Formula & Space group & System & Theory & Remark & Result \\
\hline
a-Al$_{2}$O$_{3}$/MoSe$_{2}$ monolayer insulator-semiconductor interface & - & - & dielectric-dependent PBE0 & a learned potential made the glass; this method failed its lab check & computed energy gap of the insulator 7.250 eV \\
Zr2WRu5B2 & P4/mbm & - & r2SCAN & - & B 2p PDOS per atom integrated over occupied states 2.5; B 2p-band center vs. E$_{F}$ (occupied states) -4.40 eV \\
Zr$_{6}$C$_{3}$N$_{2}$ & C2/m & - & r2SCAN & - & phonon cutoff frequency 640 cm-1; average phonon frequency ⟨ω⟩ 346 cm-1; Debye temperature from the first moment of the phonon density of states 664 K; largest gap in the phonon spectrum 131 cm-1; zero-point energy 64.3 meV atom⁻¹; specific heat c$_{v}$ at 298 K 0.350 kJ/(kg K) \\
Sr$_{2}$Au$_{4}$GeSi$_{3}$ & P-4m2 & - & r2SCAN & metallic, and in good metals electrons carry most of the heat & bulk-to-shear modulus ratio 2.94; compressional wave velocity 3.80 km/s; transverse speed of sound 1.84 km/s; average sound speed v$_{avg}$ 2.07 km/s; Debye temperature 225 K; κ$_{ph}$,min 0.56 W/(m K) \\
Li$_{2}$FeP$_{4}$O$_{12}$ & C2 & - & HSE06 & - & V/N 11.2 A^3/atom \\
amorphous arsenic-sulfur (45 at.% As and 55 at.% S) & - & - & r2SCAN with HSE06's shift & a learned potential made the glass; this method failed a lab check: Tauc gap, between like materials & computed optical gap E$_{opt}$ from Tauc extrapolation 1.956 eV \\
C$_{16}$H$_{11}$IO & P1 & external pressure of 2 GPa & rVV10 & - & electron effective mass 2.39 m_0 \\
ThMn$_{2}$Co$_{3}$ & P6/mmm & (20-21) facet & r2SCAN & - & electron work function 3.62 eV \\
ScCu$_{12}$ & I4/mmm & - & r2SCAN & - & real dielectric function ε$_{1}$(633 nm) -8.1; imaginary part of the relative permittivity at 633 nm 13 \\
NbAlB & Cmcm & - & r2SCAN & - & R at λ = 450 nm 50 %; R at λ = 550 nm 46 %; R at λ = 633 nm 42 %; R at λ = 650 nm 41 % \\
Ba$_{3}$In$_{2}$Ge$_{2}$ & Immm & - & r2SCAN & - & Ba 5p PDOS per atom integrated over occupied states 6.0; Ba 5p-band center vs. E$_{F}$ (occupied states) -14.04 eV; In 5s PDOS per atom integrated over occupied states 1.2; In 5s-band center vs. E$_{F}$ (occupied states) -5.70 eV; In 5p PDOS per atom integrated over occupied states 2.5; In 5p-band center vs. E$_{F}$ (occupied states) -2.42 eV \\
α-Al2O3 & R-3c & Hf on Al's site next to Si on Al's site & HSE06 & - & E$_{bind}$ (Hf$_\text{Al}^{1+}$ + Si$_\text{Al}^{1+}$ -> (Hf$_\text{Al}$–Si$_\text{Al}$)$^{2+}$, positive means attraction) -0.36 eV; E$_{bind}$ (Hf$_\text{Al}^{1+}$ + Si$_\text{Al}^{1-}$ -> (Hf$_\text{Al}$–Si$_\text{Al}$)$^{0}$, positive means attraction) 2.80 eV; E$_{bind}$ (Hf$_\text{Al}^{1-}$ + Si$_\text{Al}^{1-}$ -> (Hf$_\text{Al}$–Si$_\text{Al}$)$^{2-}$, positive means attraction) 2.25 eV \\